Be₂ZnN₂ (R3̄m, #166) was studied in r²SCAN, where its unit cell volume (hexagonal axes) equals 132.9 Å³ and its number of formula units Z equals 3.
Mn₂BaSiP (P4/mmm, #123) was studied in r²SCAN, where its unit cell volume (10 atoms) equals 211.1 Å³.
Within r²SCAN, RuCoMn₂ (F4̄3m, #216) is found to have a unit cell volume (16 atoms) of 210.9 Å³.
Within r²SCAN, PbZnAg₂Ba (Imm2, #44) is found to have a unit cell volume of 257.9 Å³ and a number of atoms in the cell of 10.
Within PBEsol, TiHfSi2 (Pmmm) is found to have a unit cell volume of 62.13 Å³, a number of atoms in the cell of 4 and a volume per atom of 15.53 Å³.
Ti2Pt2GeSi (P-4m2) was studied in PET-OMAD-S (machine-learned potential), where its unit cell volume equals 101.6 Å³ and its number of formula units Z equals 1.
PbMg₂ (Fm3̄m, #225) was studied in MACE-MPA-0 (machine-learned potential), where its unit cell volume (12 atoms) equals 330.5 Å³ and its volume per atom equals 27.54 Å³.
Within HSE06, Zn₆AuCuIr₄ (C2/m, #12) is found to have a unit cell volume (Z = 2) of 331.9 Å³ and a volume per atom of 13.83 Å³.
PuNp₄S₁₀ (I4/m, #87) was studied in r²SCAN, where its unit cell volume (30 atoms) equals 683.4 Å³ and its volume per atom equals 22.78 Å³.
Within r2SCAN+rVV10, C9H13NO4 (Cc) is found to have a unit cell volume of 905.0 Å³, a number of atoms in the cell of 108 and a volume per atom of 8.380 Å³.
ZnCoTi₆ (I4/mmm, #139) was studied in r²SCAN, where its unit cell volume (16 atoms) equals 253.0 Å³.
Within r2SCAN+rVV10, Rb2ZnBr4 (P21/m) is found to have a unit cell volume (Z = 2) of 475.0 Å³.
MoRuBr₆ (P4₂/m, #84) was studied in r2SCAN+rVV10, where its unit cell volume (Z = 2) equals 444.6 Å³.
Within rigid-ion Morse (force field), NiEr₂BaO₅ (Immm, #71) is found to have a unit cell volume (Z = 2) of 247.0 Å³.
Within PET-OMat-S (machine-learned potential), Ta₂SrO₆ (P4/mmm, #123) is found to have a unit cell volume (Z = 1) of 126.4 Å³.
GaGeSe₃ (P3̄1m, #162) was studied in r2SCAN+rVV10, where its unit cell volume (10 atoms) equals 237.6 Å³ and its volume per atom equals 23.76 Å³.